| compound | symmetry | system | theory | result |
|---|---|---|---|---|
| tetragonal CoCu$_2$Be$_2$ | P4/mmm, tetragonal | - | r2SCAN | ρ 7.14 g/cm3; decomposition energy ΔE$_d$ (compound minus competing phases) 11 meV atom⁻¹; cohesive energy 4.18 eV atom⁻¹; N(E$_F$) 0.25 per eV per atom |
| Fe2CoNi | Pmmm | -2% biaxial strain in the (001) plane | LDA | lattice parameter a 2.366 Å; b lattice parameter 3.366 Å; c-axis lattice parameter 4.898 Å; ρ 9.764 g/cm3; mean NN distance 2.366 Å; min. Fe–1NN distance 2.366 Å |
| monoclinic Na$_5$PrW$_4$O$_{16}$ | P2/m, monoclinic | - | r2SCAN | heat of formation -2.45 eV atom⁻¹ |
| tetragonal Th$_2$Pd$_2$In | P4/mbm, tetragonal | - | r2SCAN | ρ 10.94 g/cm3; decomposition energy ΔE$_d$ (compound minus competing phases) -52 meV atom⁻¹; cohesive energy 5.34 eV atom⁻¹; N(E$_F$) 0.70 per eV per atom |
| tetragonal ThTiO$_4$ | I4$_1$/amd, tetragonal | - | r2SCAN | ρ 6.38 g/cm3; decomposition energy ΔE$_d$ (compound minus competing phases) 33 meV atom⁻¹; cohesive energy 7.39 eV atom⁻¹ |
| cubic tribarium tungstate | Fm$\bar{3}$m, cubic | - | r2SCAN | V/N 17.3 Å^3/atom |
| cubic SrPbKr$_2$F$_6$ | Fm$\bar{3}$m, cubic | - | r2SCAN | total magnetic moment per atom 0.00 μ_B/atom |
| Y2Co2ZnSi3 | Amm2 | - | r2SCAN | decomposition energy ΔE$_d$ (compound minus competing phases) 27 meV atom⁻¹ |